Task: estimate the r²SCAN result for triclinic Br4I2InNaSr2 in P1 (at 0.5 GPa) (remark: doubtful: two programs disagree under PBEsol).
Answer: longest distance from Br to its first shell of neighbours 3.359 Å

Task: estimate the r²SCAN result for orthorhombic CsPbBr3 in Pnma.
Answer: longest distance from Br to its first shell of neighbours 3.241 Å